Q: What does EAM (force field) give for PtAl4 in R-3m (remark: doubtful: it relaxed to a cell whose proportions differ from the given one's by over 8%)?
A: The unit cell volume (hexagonal axes) is 237.4 Å³ and the number of atoms in the cell is 15.

Task: estimate the DFT-r2SCAN result for monoclinic BaMn15S16 in Cm.
Answer: cell volume V (64 atoms) 1423 Å³

Task: estimate the DFT-PBEsol result for Sc5SiS4 in I4/m.
Answer: volume of the conventional unit cell (Z = 2) 352.1 Å³

Q: What does DFT-r2SCAN give for tetragonal STe4Zn5 in I-4?
A: The unit cell volume is 530.4 Å³ and the number of formula units Z is 2.

Q: What does r2SCANh give for monoclinic Li2O6TeW in P21/c?
A: The unit-cell volume (40 atoms) is 484.8 Å³.

Q: What does r2SCAN+D3(BJ) give for monoclinic ordered Al0.5In0.5B3N3P in C2?
A: The cell volume V is 717.0 Å³ and the number of atoms in the cell is 32.

Task: estimate the DFT-PBEsol result for In2Ga2AlSb5 in C2221 (remark: doubtful: it relaxed to a cell whose proportions differ from the given one's by over 8%).
Answer: volume of the conventional unit cell 1241 Å³ and number of formula units Z 4

Task: estimate the AM05 result for Mg2SiGeO6 in Cm.
Answer: unit-cell volume (20 atoms) 196.9 Å³

Q: What does DFT-HSE06 give for rhombohedral AsP3Sc8Se4 in R-3m?
A: The conventional cell volume (hexagonal axes) is 943.0 Å³ and the number of formula units Z is 3.

Q: What does DFT-r2SCAN give for cubic HfNi2Sc in Fm-3m?
A: The volume of the conventional unit cell is 250.7 Å³ and the number of atoms in the cell is 16.

Task: estimate the DFT-PBE result for zinc-blende Si0.5Ge0.5 in F-43m.
Answer: unit cell volume 176.8 Å³, number of atoms in the cell 8 and volume per atom 22.10 Å³

Q: What does r2SCAN+rVV10 give for Ba7Sb3O2 in I4/mmm?
A: The unit-cell volume is 813.4 Å³ and the number of atoms in the cell is 24.

Task: estimate the DFT-r2SCAN result for orthorhombic Au6Mg5Zr in Immm.
Answer: unit cell volume 433.9 Å³ and number of atoms in the cell 24

Q: What does r2SCAN+rVV10 give for triclinic C30H16CuN6O2 in P-1?
A: The cell volume V is 552.8 Å³ and the number of formula units Z is 1.

Q: What does PET-OMAD-S (machine-learned potential) give for rhombohedral ordered InSb0.375P0.125As0.5 in R3m?
A: The cell volume (hexagonal axes) is 1448 Å³ and the number of atoms in the cell is 48.

Task: estimate the DFT-r2SCAN result for orthorhombic Bi7La3 in Cmmm.
Answer: cell volume 640.7 Å³ and number of formula units Z 2